DFT results

HSE06 run on AgAuZnGeSe4 (I-4) finished: volume = 24.8 Å³/atom
r²SCAN run on Cu6GeNbS8 (P63mc), at 600 K finished: frequency below which heat is carried (50%) = 33 cm-1, frequency below which heat is carried (90%) = 52 cm-1
r²SCAN run on W2CrIr9 (P4/mmm) finished: sizes of spin moments (with spin-orbit coupling, Cr) = 2.87 μB, net spin moment (with spin-orbit coupling) = 2.71 μB per formula unit
r²SCAN run on Ce2Pt7Si4 (Pnma) finished: net moment = 0.00 μB/atom
HSE06 run on YAc2MoO6 (P21/c) finished: theoretical band gap = 3.08 eV
r2SCAN+SOC run on MnRh4In3 (P4/mmm) finished: orbital moments (spins along a, Rh) = 0.002 μB
PBEsol run on CsNaCdS2 (I-4m2) finished: lowest optical phonon at the zone centre (negative if imaginary) = 41.21 cm⁻¹, mean electronic relative permittivity = 4.773, long-wavelength refractive index (mean over directions) = 2.185, birefringence (extraordinary less ordinary index) = -0.151
r²SCAN run on RbLiCrO4 (P31c) finished: mean on site force constant (Rb) = 33 N/m, mean on site force constant (Li) = 74 N/m, mean on site force constant (Cr) = 1028 N/m, mean on site force constant (O) = 268 N/m
r2SCANh run on alpha-beryllium hydride finished: net moment = 0.00 μB/atom
r²SCAN run on CaPtGa4 (Cmcm) finished: reflectance (450 nm) = 61 %, reflectance (550 nm) = 65 %, reflectance (633 nm) = 66 %, reflectance (650 nm) = 67 %
r²SCAN run on Mn7FeCo16Si8 (Fm-3m) finished: net moment = 1.28 μB/atom
HSE06 run on θ-Al2O3 (C2/m), Mg on Al's site next to Si on Al's site (remark: shallow levels aren't counted) finished: highest stable charge = 1 e, lowest stable charge = -2 e
r²SCAN run on AgCu2SiF8 (P-1) finished: elastic constant (C44) = 30.8 GPa, elastic constant (C55) = 15.5 GPa, elastic constant (C66) = 8.5 GPa, elastic constant (C14) = -3.7 GPa, elastic constant (C15) = 1.3 GPa, elastic constant (C16) = 3.1 GPa
r²SCAN run on MgScIrSn (F-43m) finished: energy of formation = -0.62 eV/atom
HSE06 run on Rb2LiAs (Cmcm), Cd substituting for Li, 1 in 8 (remark: doubtful: it includes the strain energy of another functional's geometry) finished: substitution energy = 0.98 eV
r²SCAN run on Mg2InSn3 (P4/mmm) finished: width of hyperbolic range = 0.00 eV, mean interband ε2 from 800 to 2500 nm = 63
r²SCAN run on Cu7Ag3 (P4/mmm) finished: colour CIELAB (L*) = 89, colour CIELAB (a*) = 2, colour CIELAB (b*) = 8, colour CIELAB (C*) = 9
SevenNet-0 (machine-learned potential) run on MnWC2 (P63/mmc) finished: lowest optical phonon at the zone centre (negative if imaginary) = 68.95 cm⁻¹
r²SCAN run on BaPt2GeBi (P21/m) finished: elastic constant (C46) = -7.3 GPa
r²SCAN run on SrCaLa2Co (P4/mmm) finished: wavelength (dip in reflectance) = 410 nm, reflectance (dip in reflectance) = 51 %
r2SCAN+rVV10 run on Ta2WO8 (Cmcm) finished: energy of formation = -2.76 eV/atom
r2SCAN+U run on nickel oxyhydroxide (Cm) finished: energy of formation = -1.00 eV/atom; vs experiment: NiO(OH) (phase not stated): formation enthalpy -391.2 kJ/mol, or -1.014 eV/atom (298 K)
rev-vdW-DF2 run on GeN2S2O8F6 (P21/c) finished: density = 2.55 g/cm³, energy above competing phases = 17 meV/atom
r²SCAN run on NiRh2Pt (I-4m2) finished: bulk modulus = 252 GPa
HSE06 run on K2SnP2 (Ibam) finished: theoretical band gap = 2.16 eV
r2SCAN shifted to the HSE06 gap run on Y6PuO12 (R-3) finished: onset of direct absorption at 1 per μm = 3.57 eV, theoretical onset above band gap = 0.79 eV, onset of direct absorption at 10 per μm = 4.25 eV, direct absorption at 589 nm = 0.00 per μm, efficiency of an ideal solar cell 0.5 μm thick by direct absorption = 1.8 %
r2SCAN+D4 run on Ce6Si4S17 (P-1) finished: energy of formation = -1.74 eV/atom
r2SCAN+rVV10 run on GdCBr (C2/m) finished: elastic constant (C44) = 8.0 GPa, elastic constant (C55) = 10.3 GPa, elastic constant (C66) = 23.3 GPa, elastic constant (C15) = -2.1 GPa, elastic constant (C25) = 0.9 GPa, elastic constant (C35) = 0.3 GPa
PBEsol run on PdNi2Sn4 (C2/m) finished: bulk modulus = 114 GPa
MACE-MPA-0 (machine-learned potential) run on Ag2HgGeS2Te2 (C2), -4.5% uniaxial strain along [010], other dimensions held finished: energy relative to the unstrained cell = 7.770 meV/atom, uniaxial stress, positive in tension = -1.959 GPa
r2SCAN+rVV10 run on Tl3PaI2Cl6 (C2/m) finished: field gradient Vzz (I) = 8.50 ×10²¹ V/m², field gradient's asymmetry (I) = 0.24, quadrupole coupling size (I) = 141 MHz, highest NQR line (I) = 42.0 MHz
HSE06 run on Pt2CuAl (Fm-3m) finished: volume = 13.8 Å³/atom